compound & space group & system & method & calculated smallest direct gap [eV] & measured \\
\hline
SnGe3 & Cmcm & (001) surface, 4.2 Å film, hydrogen-capped & HISS & 2.860 & - \\
CaPbO3 & R-3 & on the lattice of CaSnO3 & PBE0 & 4.413 & - \\
trigonal InGaBP3 & P3m1 & +1% biaxial strain in the (0001) plane & SCAN & 0.428 & - \\
monoclinic C2H4N2Te2 & P21/c & on the lattice of C2H4N2Se2 & HSE06+D3 & 1.593 & - \\
orthorhombic ZnAgAsO4 & Cmcm & - & PBEsol+D3(BJ) & 1.336 & - \\
cubic Hf3N4 & - & -1.5% biaxial strain in the (110) plane & DD-r2SCANH+SOC & 1.810 & unstrained Hf3N4 (cubic (c-Hf3N4), I-43d): band gap = 1.8 eV \\
orthorhombic BiN2F5 & Immm & - & GW (G₀W₀@r2SCAN) & 6.629 & - \\
monoclinic Zn2Si2PAs3 & C2 & +3% biaxial strain in the (001) plane & r2SCAN & 1.441 & - \\